* Sr2NiGe (R3m): r2SCAN+rVV10 free-carrier plasma frequency 2.89 eV, √⟨v_F²⟩ 3.40 ×10⁵ m/s, ρλ 24.3 ×10⁻¹⁶ Ω m², minimum plasma frequency 1.03 eV, maximum plasma energy ħω_p 3.47 eV, product of resistivity and electron mean free path along the most favourable axis 17.5 ×10⁻¹⁶ Ω m²
* BaLaMgSbO6 (F-43m), p-type carriers: r2SCAN + SOC Seebeck coefficient (1e+18 cm⁻³ doping, 300 K) 737 μV K⁻¹, Seebeck coefficient (1e+19 cm⁻³ doping, 300 K) 538 μV K⁻¹, Seebeck coefficient (1e+20 cm⁻³ doping, 300 K) 342 μV K⁻¹, Seebeck coefficient (1e+21 cm⁻³ doping, 300 K) 154 μV K⁻¹
* Ag5(BF4)2F4 (P-1): DFT (r2SCAN) E_f -2.03 eV per atom
* ordered Ba0.5Ca0.5CrO4 (P-3m1), p-type carriers: HSE06 + SOC peak relaxation-time-normalized power factor at 300 K 11 ×10¹⁰ W/(m K² s), peak relaxation-time-normalized power factor at 600 K 21 ×10¹⁰ W/(m K² s), peak relaxation-time-normalized power factor at 900 K 26 ×10¹⁰ W/(m K² s)
* CaSnO3 (Imma): DFT (r2SCAN) electron DOS mass mde 0.39 mₑ, effective density of states in the conduction band at 300 K 6e+18 cm^-3, energy separation between the two lowest conduction bands 3.21 eV, hole eff. mass 2.1 mₑ, hole density-of-states effective mass 2.9 mₑ, effective density of states for holes at T = 300 K 1.2e+20 cm^-3
* LuVO3 perovskite: derived from the RPA on the spins' coupling (on r2SCAN+U's orbitals) (remark: too small to rank the orders) energy gain of the best antiparallel spin arrangement over parallel alignment in the random phase approximation 0.0 meV per magnetic atom
* TlP5 (Pmc21), p-type carriers: HSE06 + SOC maximum power factor divided by relaxation time at 300 K with a Seebeck coefficient magnitude of at least 100 μV/K 11 ×10¹⁰ W/(m K² s)
* SiClF3 (Cmc21): r2SCAN+rVV10 density ρ 2.34 g cm⁻³, energy relative to the most stable decomposition products 8 meV atom⁻¹, cohesive energy per atom 4.64 eV per atom
* zircon-type ScVO4, at a pressure of 2 GPa: HISS lowest optical-branch frequency at the BZ center (negative for an imaginary mode) 112.3 cm⁻¹
* Mo2Co (I4/mcm): DFT (r2SCAN) volume 13.9 Å³ per atom
* Ti4NbN (C2/c): DFT (r2SCAN) (remark: metallic, and in good metals electrons carry most of the heat) Pugh's ductility index (B/G) 2.85, longitudinal wave velocity 6.35 km s⁻¹, transverse sound velocity 3.11 km s⁻¹, average elastic wave velocity vm 3.49 km s⁻¹, TD 419 K, minimum phonon thermal conductivity 1.1 W m-1 K-1
* zinc-blende BN(100) on top of tetragonal BaSrTi2O6(110) [perovskite (100)]: r2SCAN+rVV10 with HSE06 band edges barrier height for holes going from BN to BaSrTi2O6 1.38 eV, barrier height for electrons going from BaSrTi2O6 to BN 3.87 eV
* La2Ni3 (Cmce): DFT (r2SCAN) density ρ 7.95 g cm⁻³, cohesive energy per atom 4.63 eV per atom, Fermi-level density of states 0.841 per eV per atom
* SnAs2O7 (P21/c): DFT (r2SCAN) shear modulus μ 35.4 GPa, Young's modulus E 80.6 GPa, Poisson coefficient 0.14, density ρ 4.51 g cm⁻³, incompressibility K 36.9 GPa, universal anisotropy factor AU 0.51
* MgV3O4F4 (Pm): r2SCAN+U effective density of states for holes at T = 300 K 5.5e+20 cm^-3, valence-band separation Ev1 − Ev2 within the VBM spin channel 0.02 eV, absolute energy difference between the majority- and minority-spin VBMs 2.34 eV
* SnP2O7 (P-1), holes: HSE06 + SOC (remark: The holes are so heavy that they may hop rather than move in bands, which the calculation assumes) Seebeck coefficient (1e+18 cm⁻³ doping, 300 K) 718 μV K⁻¹, Seebeck coefficient (1e+19 cm⁻³ doping, 300 K) 520 μV K⁻¹, Seebeck coefficient (1e+20 cm⁻³ doping, 300 K) 325 μV K⁻¹, Seebeck coefficient (1e+21 cm⁻³ doping, 300 K) 149 μV K⁻¹